PBEsol predicts that monoclinic Y2O3 in C2/m has a unit cell volume of 404.3 Å³ and a number of formula units Z of 6.
r²SCAN+U predicts that Ag2FeCrO4 in P-3m1 has a unit cell volume of 98.00 Å³ and a number of atoms in the cell of 8.
LAK gives B2 CoGa in Pm-3m a unit cell volume (2 atoms) of 23.96 Å³.
r²SCAN+rVV10 predicts that Au₂ZrAl in Fm-3m has a unit cell volume (Z = 4) of 285.9 Å³.
PBEsol predicts that Co₃Ni₃Sn₄S₄ in Cm has a unit cell volume (Z = 2) of 428.7 Å³.
r²SCAN+D4 gives NaCl-type silver iodide a unit cell volume (8 atoms) of 225.8 Å³.
PBEsol predicts that scandium digermanide (ScGe₂) in Cmcm has a unit cell volume of 213.4 Å³ and a number of formula units Z of 4.
PET-OMAD-S (machine-learned potential) gives MgZnPbSnTe₄ in P2/m a unit cell volume (8 atoms) of 224.1 Å³.